DFT results

| compound | space group | theory | result |
|---|---|---|---|
| In3CuPt4Ba2 | P-4m2 | DFT-r2SCAN | imaginary part of the dielectric constant due to interband transitions at 3 eV 8.6; imaginary part of the dielectric constant due to interband transitions at 5 eV 4.6 |
| TiCu3Te2S2 | Cmm2 | DFT-r2SCAN | imaginary part of the dielectric constant due to interband transitions at 3 eV 8.0; imaginary part of the dielectric constant due to interband transitions at 5 eV 4.6 |
| Ga5ZnSc2 | Pbam | DFT-r2SCAN | imaginary part of the dielectric constant due to interband transitions at 3 eV 15; imaginary part of the dielectric constant due to interband transitions at 5 eV 11 |
| Rh2Mg3 | P4/mbm | DFT-r2SCAN | imaginary part of the dielectric constant due to interband transitions at 3 eV 12; imaginary part of the dielectric constant due to interband transitions at 5 eV 4.9 |
| Al4Pd2ScSr | Amm2 | DFT-r2SCAN | imaginary part of the dielectric constant due to interband transitions at 0.5 eV 83; imaginary part of the dielectric constant due to interband transitions at 0.75 eV 40; imaginary part of the dielectric constant due to interband transitions at 1 eV 28; imaginary part of the dielectric constant due to interband transitions at 1.25 eV 21; imaginary part of the dielectric constant due to interband transitions at 1.5 eV 20; imaginary part of the dielectric constant due to interband transitions at 2 eV 18 |
| Ga3AgY2 | P3m1 | DFT-r2SCAN | imaginary part of the dielectric constant due to interband transitions at 0.5 eV 9.3; imaginary part of the dielectric constant due to interband transitions at 0.75 eV 16; imaginary part of the dielectric constant due to interband transitions at 1 eV 26; imaginary part of the dielectric constant due to interband transitions at 1.25 eV 35; imaginary part of the dielectric constant due to interband transitions at 1.5 eV 29; imaginary part of the dielectric constant due to interband transitions at 2 eV 32 |
| AuRh4Nb5 | P4/mmm | DFT-r2SCAN | imaginary part of the dielectric constant due to interband transitions at 0.5 eV 100; imaginary part of the dielectric constant due to interband transitions at 0.75 eV 47; imaginary part of the dielectric constant due to interband transitions at 1 eV 37; imaginary part of the dielectric constant due to interband transitions at 1.25 eV 28; imaginary part of the dielectric constant due to interband transitions at 1.5 eV 27; imaginary part of the dielectric constant due to interband transitions at 2 eV 31 |
| YMg7Ag5 | Imm2 | DFT-r2SCAN | imaginary part of the dielectric constant due to interband transitions at 0.5 eV 159; imaginary part of the dielectric constant due to interband transitions at 0.75 eV 67; imaginary part of the dielectric constant due to interband transitions at 1 eV 32; imaginary part of the dielectric constant due to interband transitions at 1.25 eV 20; imaginary part of the dielectric constant due to interband transitions at 1.5 eV 12; imaginary part of the dielectric constant due to interband transitions at 2 eV 8.2 |
| YbPo | Fm-3m | r²SCAN+rVV10 | imaginary part of the dielectric constant due to interband transitions at 0.5 eV 10; imaginary part of the dielectric constant due to interband transitions at 0.75 eV 7.0; imaginary part of the dielectric constant due to interband transitions at 1 eV 5.4; imaginary part of the dielectric constant due to interband transitions at 1.25 eV 5.1; imaginary part of the dielectric constant due to interband transitions at 1.5 eV 5.2; imaginary part of the dielectric constant due to interband transitions at 2 eV 2.4 |
| La2YZnO | P4/mmm | DFT-r2SCAN | imaginary part of the dielectric constant due to interband transitions at 0.5 eV 24; imaginary part of the dielectric constant due to interband transitions at 0.75 eV 28; imaginary part of the dielectric constant due to interband transitions at 1 eV 26; imaginary part of the dielectric constant due to interband transitions at 1.25 eV 24; imaginary part of the dielectric constant due to interband transitions at 1.5 eV 23; imaginary part of the dielectric constant due to interband transitions at 2 eV 21 |
| HfNiTe2 | Cmce | r²SCAN+rVV10 | imaginary part of the dielectric constant due to interband transitions at 0.5 eV 15; imaginary part of the dielectric constant due to interband transitions at 0.75 eV 19; imaginary part of the dielectric constant due to interband transitions at 1 eV 12; imaginary part of the dielectric constant due to interband transitions at 1.25 eV 9.1; imaginary part of the dielectric constant due to interband transitions at 1.5 eV 9.1; imaginary part of the dielectric constant due to interband transitions at 2 eV 12 |
| ZnAu5Mg | P4/mmm | DFT-r2SCAN | imaginary part of the dielectric constant due to interband transitions at 3 eV 6.7; imaginary part of the dielectric constant due to interband transitions at 5 eV 4.1 |
| Ir3TaMg2 | Cmmm | DFT-r2SCAN | imaginary part of the dielectric constant due to interband transitions at 3 eV 16; imaginary part of the dielectric constant due to interband transitions at 5 eV 12 |
| Bi2SnIn2 | C2/m | r²SCAN+rVV10 | imaginary part of the dielectric constant due to interband transitions at 3 eV 13; imaginary part of the dielectric constant due to interband transitions at 5 eV 2.4 |
| ScNb4Ru5 | P4/mmm | DFT-r2SCAN | imaginary part of the dielectric constant due to interband transitions at 0.5 eV 100; imaginary part of the dielectric constant due to interband transitions at 0.75 eV 48; imaginary part of the dielectric constant due to interband transitions at 1 eV 30; imaginary part of the dielectric constant due to interband transitions at 1.25 eV 26; imaginary part of the dielectric constant due to interband transitions at 1.5 eV 23; imaginary part of the dielectric constant due to interband transitions at 2 eV 24 |
| AlGd3O | Pm-3m | DFT-r2SCAN | imaginary part of the dielectric constant due to interband transitions at 3 eV 10; imaginary part of the dielectric constant due to interband transitions at 5 eV 5.5 |
| Fe2MoB4 | Immm | DFT-r2SCAN | imaginary part of the dielectric constant due to interband transitions at 0.5 eV 62; imaginary part of the dielectric constant due to interband transitions at 0.75 eV 38; imaginary part of the dielectric constant due to interband transitions at 1 eV 35; imaginary part of the dielectric constant due to interband transitions at 1.25 eV 29; imaginary part of the dielectric constant due to interband transitions at 1.5 eV 25; imaginary part of the dielectric constant due to interband transitions at 2 eV 25 |
| MgVB3 | Cmcm | DFT-r2SCAN | imaginary part of the dielectric constant due to interband transitions at 3 eV 17; imaginary part of the dielectric constant due to interband transitions at 5 eV 8.6 |
| Hf3Ir2Sn3 | P-62m | DFT-r2SCAN | imaginary part of the dielectric constant due to interband transitions at 0.5 eV 55; imaginary part of the dielectric constant due to interband transitions at 0.75 eV 40; imaginary part of the dielectric constant due to interband transitions at 1 eV 55; imaginary part of the dielectric constant due to interband transitions at 1.25 eV 35; imaginary part of the dielectric constant due to interband transitions at 1.5 eV 24; imaginary part of the dielectric constant due to interband transitions at 2 eV 24 |
| Ga2RhNiLa | P4/nmm | DFT-r2SCAN | imaginary part of the dielectric constant due to interband transitions at 3 eV 10; imaginary part of the dielectric constant due to interband transitions at 5 eV 6.1 |
| Ag3Pt2Mg4 | C2/m | DFT-r2SCAN | imaginary part of the dielectric constant due to interband transitions at 3 eV 7.6; imaginary part of the dielectric constant due to interband transitions at 5 eV 3.3 |
| Ni4YbCaGe2 | P-6m2 | DFT-r2SCAN | imaginary part of the dielectric constant due to interband transitions at 0.5 eV 69; imaginary part of the dielectric constant due to interband transitions at 0.75 eV 23; imaginary part of the dielectric constant due to interband transitions at 1 eV 14; imaginary part of the dielectric constant due to interband transitions at 1.25 eV 12; imaginary part of the dielectric constant due to interband transitions at 1.5 eV 15; imaginary part of the dielectric constant due to interband transitions at 2 eV 9.2 |
| CuMgSr | Immm | DFT-r2SCAN | imaginary part of the dielectric constant due to interband transitions at 0.5 eV 72; imaginary part of the dielectric constant due to interband transitions at 0.75 eV 52; imaginary part of the dielectric constant due to interband transitions at 1 eV 36; imaginary part of the dielectric constant due to interband transitions at 1.25 eV 25; imaginary part of the dielectric constant due to interband transitions at 1.5 eV 15; imaginary part of the dielectric constant due to interband transitions at 2 eV 11 |
| BiY4Se3 | Cmmm | r²SCAN+rVV10 | imaginary part of the dielectric constant due to interband transitions at 3 eV 6.7; imaginary part of the dielectric constant due to interband transitions at 5 eV 7.7 |
| In2LaSb | P4/mmm | r²SCAN+rVV10 | imaginary part of the dielectric constant due to interband transitions at 0.5 eV 78; imaginary part of the dielectric constant due to interband transitions at 0.75 eV 54; imaginary part of the dielectric constant due to interband transitions at 1 eV 42; imaginary part of the dielectric constant due to interband transitions at 1.25 eV 32; imaginary part of the dielectric constant due to interband transitions at 1.5 eV 29; imaginary part of the dielectric constant due to interband transitions at 2 eV 15 |
| Sr2HfTaO6 | Fm-3m | DFT-r2SCAN | imaginary part of the dielectric constant due to interband transitions at 0.5 eV 0.29; imaginary part of the dielectric constant due to interband transitions at 0.75 eV 0.08; imaginary part of the dielectric constant due to interband transitions at 1 eV 0.02; imaginary part of the dielectric constant due to interband transitions at 1.25 eV 0.01; imaginary part of the dielectric constant due to interband transitions at 1.5 eV 0.01; imaginary part of the dielectric constant due to interband transitions at 2 eV 0.59 |
| Nb4MoGe3 | I4/mcm | DFT-r2SCAN | imaginary part of the dielectric constant due to interband transitions at 3 eV 19; imaginary part of the dielectric constant due to interband transitions at 5 eV 12 |
| Y2LaP | R-3m | r²SCAN+rVV10 | imaginary part of the dielectric constant due to interband transitions at 0.5 eV 56; imaginary part of the dielectric constant due to interband transitions at 0.75 eV 40; imaginary part of the dielectric constant due to interband transitions at 1 eV 31; imaginary part of the dielectric constant due to interband transitions at 1.25 eV 20; imaginary part of the dielectric constant due to interband transitions at 1.5 eV 16; imaginary part of the dielectric constant due to interband transitions at 2 eV 9.2 |
| BiZn2Au10 | Fmmm | DFT-r2SCAN | imaginary part of the dielectric constant due to interband transitions at 0.5 eV 96; imaginary part of the dielectric constant due to interband transitions at 0.75 eV 79; imaginary part of the dielectric constant due to interband transitions at 1 eV 46; imaginary part of the dielectric constant due to interband transitions at 1.25 eV 30; imaginary part of the dielectric constant due to interband transitions at 1.5 eV 21; imaginary part of the dielectric constant due to interband transitions at 2 eV 15 |
| Ga12Ni2Mg5 | Cmmm | DFT-r2SCAN | imaginary part of the dielectric constant due to interband transitions at 0.5 eV 108; imaginary part of the dielectric constant due to interband transitions at 0.75 eV 71; imaginary part of the dielectric constant due to interband transitions at 1 eV 67; imaginary part of the dielectric constant due to interband transitions at 1.25 eV 55; imaginary part of the dielectric constant due to interband transitions at 1.5 eV 49; imaginary part of the dielectric constant due to interband transitions at 2 eV 39 |
| Sn4Pd3NiSr2 | P-4m2 | DFT-r2SCAN | imaginary part of the dielectric constant due to interband transitions at 0.5 eV 44; imaginary part of the dielectric constant due to interband transitions at 0.75 eV 57; imaginary part of the dielectric constant due to interband transitions at 1 eV 32; imaginary part of the dielectric constant due to interband transitions at 1.25 eV 26; imaginary part of the dielectric constant due to interband transitions at 1.5 eV 17; imaginary part of the dielectric constant due to interband transitions at 2 eV 10 |
| Hg2AsF6 | C2/m | r²SCAN+rVV10 | imaginary part of the dielectric constant due to interband transitions at 3 eV 0.05; imaginary part of the dielectric constant due to interband transitions at 5 eV 0.55 |